Computed values

Calculations on BaIr2Al3 [Cmcm] with DFT-r2SCAN yield an unscreened plasma frequency of 3.21 eV, a square root of the mean-square Fermi velocity of 4.08 ×10⁵ m/s, a ρ_0λ product of 21.2 ×10⁻¹⁶ Ω m², a lowest Drude plasma frequency of 2.78 eV, an ω_p,max of 3.56 eV and a ρ × λ (best axis) of 17.8 ×10⁻¹⁶ Ω m².
With r2SCAN+rVV10, we obtain for SrYCuTe3 [Pnma] an energy above hull (E_hull) of 0.0 meV per atom, a cohesive energy of the solid of 4.41 eV atom⁻¹, a volumetric mass density of 5.86 g/cm3 and a formation energy with SOC of -1.409 eV atom⁻¹.
With DFT-r2SCAN, we obtain for Co2FeAl [P4/mmm] a frequency of the highest phonon mode of 384 cm⁻¹, a mean vibrational frequency of 254 cm⁻¹, a first-moment Debye temperature of 488 K, a largest frequency gap in the phonon band structure of 0 cm⁻¹, a ZPVE of 47.3 meV per atom and a gravimetric heat capacity at constant volume (298 K) of 0.436 J/(g K).
Calculations on tetragonal SnRuSbO6 [P4_2nm] with DFT-r2SCAN yield a valence-band separation E_v1 − E_v2 within the VBM spin channel of 0.00 eV.
With DFT-r2SCAN, we obtain for monoclinic Cu2GaAlSe2S2 [C2] a pressure coefficient dω/dp of the highest optical phonon of 7.8 cm-1/GPa, a Grueneisen coefficient of the highest-lying vibrational mode of 1.47, a smallest Gruneisen parameter of phonon modes at 50 cm-1 and above of -1.0 and a bulk modulus of 78 GPa.
With r2SCAN+rVV10 with HSE06 band edges, we obtain for the cadmium bromide (0001) (P6_3mc)/yttrium fluoride (101) (Pnma) heterointerface a VBM of CdBr2 relative to YF3 of 2.84 eV and a CBM of CdBr2 relative to YF3 of -3.58 eV.
Calculations on n-type conduction in tetragonal Ba2Sr2As2O [I4/mmm] with HSE06 + spin-orbit coupling yield a Seebeck coefficient at room temperature and a carrier concentration of 1e+18 cm⁻³ of -346 μV/K, a Seebeck coefficient at room temperature and a carrier concentration of 1e+19 cm⁻³ of -163 μV/K and a Seebeck coefficient at room temperature and a carrier concentration of 1e+20 cm⁻³ of -48 μV/K.
With DFT-r2SCAN, we obtain for LaCu2O4 [C2/c] a bulk modulus B of 158 GPa.
With r2SCAN+rVV10, we obtain for monolayer TiS3 on NbS2 an unrelaxed W_sep of 0.311 J/m^2, an interlayer spacing at the contact of 3.285 Å, a WF of the contact of 6.243 eV and a shift of the vacuum level caused by the 2D overlayer of -0.596 eV.
Calculations on the point defect Cl_O in LiNbO3-type ZnGeO3 [R3c] (growth conditions most conducive to defect formation) with r2SCAN with HSE06 band edges (remark: further charges may be stable) yield a ΔE_f(q = 0) with the Fermi energy at the VBM of 3.99 eV.
With DFT-r2SCAN, we obtain for trigonal SrCd2F6 (strontium cadmium fluoride) [P-31m] an energy above hull (E_hull) of 77 meV per atom, a cohesive energy of the solid of 4.02 eV atom⁻¹ and a volumetric mass density of 4.74 g/cm3.
Calculations on the (110) surface plane of cubic Mo3Al2C (molybdenum aluminum carbide) [P4_132] with the study of adsorption in HSE06 (starting from r2SCAN's structures) yield an E_ad of H using HSE06 of -0.97 eV.
With PBEsol + spin-orbit coupling, we obtain for ThRh2 [P63/mmc] a plasma frequency of 1.9 eV, a v_F,rms of 0.32 ×10⁶ m/s, an Allen–Dynes logarithmically averaged phonon energy of 9.6 meV, a root-mean-square phonon energy ħω_2 weighted by electron–phonon coupling of 12 meV, a λ⟨(ħω)²⟩ of 33 meV² and a λ-weighted median phonon energy of 10 meV.
Calculations on BeCN2 [I-4m2] (at 2.5 GPa) with PBE0-1/3 yield a calculated E_g of 6.43 eV.
With DFT-r2SCAN, we obtain for tetragonal intermetallic Sc2IrAl [P4/mmm] a V/N of 17.9 Å^3/atom.
Calculations on orthorhombic intermetallic Ca2MgZn2 [Cmmm] with DFT-r2SCAN yield an ε′(633 nm) of -9.3 and an optical dielectric constant (imaginary part, 633 nm) of 9.5.